DFT results

## orthorhombic BiAsO$_3$ in Pnma
r²SCAN+rVV10 results
volume of the conventional unit cell: 308.6 Å³
number of formula units Z: 4

## monoclinic V$_2$MoP$_{12}$ in C2/c
PBE results
volume of the conventional unit cell: 934.8 Å³
number of formula units Z: 4
volume per atom: 15.58 Å³

## monoclinic Mn$_3$Cr$_5$O$_{16}$ in Cm
r²SCAN+U results
volume of the conventional unit cell: 493.0 Å³
number of atoms in the cell: 48

## orthorhombic KBiHf$_2$O$_6$ in Amm2
PBEsol results
volume of the conventional unit cell (Z = 2): 278.4 Å³

## tetragonal AcRu$_2$Si$_2$ in I4/mmm
PBE results
volume of the conventional unit cell: 190.1 Å³
number of formula units Z: 2
volume per atom: 19.01 Å³

## rhombohedral Ti$_3$Te$_4$ in R-3m
rev-vdW-DF2 results
volume of the conventional unit cell (hexagonal axes): 527.1 Å³
number of atoms in the cell: 21

## tetragonal EuVO$_4$ in I4$_1$/amd
r²SCAN+rVV10 results
volume of the conventional unit cell (24 atoms): 330.5 Å³

## AgInW2O8 in I-4
MACE-MPA-0 (machine-learned potential) results
volume of the conventional unit cell (24 atoms): 309.9 Å³

## orthorhombic CoSi in Pnma
r²SCAN results
volume of the conventional unit cell: 91.92 Å³
number of atoms in the cell: 8

## monoclinic Ra$_3$Co$_2$O$_7$ in P2/c
r²SCAN results
volume of the conventional unit cell: 363.4 Å³
number of atoms in the cell: 24

## Eu2MgZnAl6 in C222
PET-OMat-S (machine-learned potential) results
volume of the conventional unit cell: 433.6 Å³
number of formula units Z: 2

## C4H12Br4CuN2 in C2/c
rVV10 results
volume of the conventional unit cell (Z = 4): 1119 Å³